{"compound": "ordered In0.2Al0.8As0.6Sb0.4", "space_group": "C2", "system": "(100) surface, t_film = 18.8 Å", "method": "DFT-PBEsol", "surface formation energy [J/m²]": 1.06}
{"compound": "BeAg2SnSe4", "space_group": "I-4", "system": "(100) surface, t_film = 5.9 Å", "method": "PET-OMat-S (machine-learned potential)", "surface formation energy [J/m²]": 0.43}
{"compound": "GeSe", "space_group": "Imm2", "system": "(010) surface, t_film = 15.8 Å", "method": "DFT-HSE06", "surface formation energy [J/m²]": 0.15}
{"compound": "ordered Mg0.8Cd0.2Se", "space_group": "Cmc21", "system": "(150) surface", "method": "r2SCAN+rVV10", "surface formation energy [J/m²]": 0.56}